First-principles data

r2SCAN run on MgNiIr₂ (C2/m) finished: energy above hull = 108 meV/atom, cohesive energy = 5.30 eV/atom, states at Fermi level = 0.84 per eV per atom, unenhanced Sommerfeld coefficient = 7.96 mJ/(mol K²), density = 14.05 g/cm³, formation energy with spin-orbit coupling = -0.153 eV/atom
r2SCAN+rVV10 run on Sr2Bi2CuO6 (Cccm) finished: energy above hull = 44 meV/atom, cohesive energy = 4.64 eV/atom, states at Fermi level = 0.13 per eV per atom, unenhanced Sommerfeld coefficient = 3.4 mJ/(mol K²), density = 7.28 g/cm³, formation energy with spin-orbit coupling = -1.832 eV/atom [experiment: Sr2Bi2CuO6 (Bi2201): density = 7.05 g/cm³ (maximum density of ceramics, approximate); Sr2Bi2CuO6 (phase not stated): Sommerfeld coefficient = 10 mJ/(mol K²) (single crystal, normal state in 5 T field, approximate, oxygen content 6+y)]
r2SCAN run on SrMgNi₂In₄ (Amm2) finished: energy above hull = 93 meV/atom, cohesive energy = 3.08 eV/atom, states at Fermi level = 0.39 per eV per atom, unenhanced Sommerfeld coefficient = 7.28 mJ/(mol K²), density = 6.78 g/cm³
r2SCAN+rVV10 run on BaZnBiAs (I4/mmm) finished: energy above hull = 41 meV/atom, cohesive energy = 3.17 eV/atom, states at Fermi level = 0.12 per eV per atom, unenhanced Sommerfeld coefficient = 1.08 mJ/(mol K²), density = 7.19 g/cm³, formation energy with spin-orbit coupling = -0.796 eV/atom
r2SCAN run on Ti₆RuSn₂ (P6̄2m) finished: energy above hull = 104 meV/atom, cohesive energy = 4.91 eV/atom, states at Fermi level = 0.99 per eV per atom, unenhanced Sommerfeld coefficient = 20.97 mJ/(mol K²), density = 6.46 g/cm³, formation energy with spin-orbit coupling = -0.363 eV/atom
r2SCAN run on Ca₂ScNi₃As₄ (P4̄m2) finished: energy above hull = 98 meV/atom, cohesive energy = 4.22 eV/atom, states at Fermi level = 0.42 per eV per atom, unenhanced Sommerfeld coefficient = 10.0 mJ/(mol K²), density = 5.62 g/cm³
r2SCAN run on TaMn₂Pd₈ (C2/m) finished: energy above hull = 60 meV/atom, cohesive energy = 4.71 eV/atom, states at Fermi level = 0.48 per eV per atom, unenhanced Sommerfeld coefficient = 12.5 mJ/(mol K²), density = 11.47 g/cm³, formation energy with spin-orbit coupling = -0.415 eV/atom
r2SCAN run on MgCuAu₆ (P4/mmm) finished: energy above hull = 18 meV/atom, cohesive energy = 3.47 eV/atom, states at Fermi level = 0.31 per eV per atom, unenhanced Sommerfeld coefficient = 5.84 mJ/(mol K²), density = 15.8 g/cm³, formation energy with spin-orbit coupling = -0.217 eV/atom
r2SCAN+U+rVV10 run on NiPt2F11 (Ibam) finished: energy above hull = 161 meV/atom, states at Fermi level = 0.64 per eV per atom, unenhanced Sommerfeld coefficient = 21.1 mJ/(mol K²), density = 5.99 g/cm³, formation energy with spin-orbit coupling = -1.490 eV/atom
r2SCAN run on PuRuSi (Pnma) finished: energy above hull = 0.0 meV/atom, cohesive energy = 5.45 eV/atom, states at Fermi level = 0.64 per eV per atom, unenhanced Sommerfeld coefficient = 4.50 mJ/(mol K²), density = 11.62 g/cm³, formation energy with spin-orbit coupling = -0.743 eV/atom
r2SCAN+rVV10 run on KTl₂Np₃S₈ (R3m) finished: energy above hull = 121 meV/atom, cohesive energy = 4.58 eV/atom, states at Fermi level = 0.28 per eV per atom, unenhanced Sommerfeld coefficient = 9.2 mJ/(mol K²), density = 5.54 g/cm³, formation energy with spin-orbit coupling = -1.344 eV/atom
r2SCAN run on BaYSn₂ (P4/mmm) finished: energy above hull = 108 meV/atom, cohesive energy = 3.91 eV/atom, states at Fermi level = 0.48 per eV per atom, unenhanced Sommerfeld coefficient = 4.56 mJ/(mol K²), density = 6.00 g/cm³, formation energy with spin-orbit coupling = -0.745 eV/atom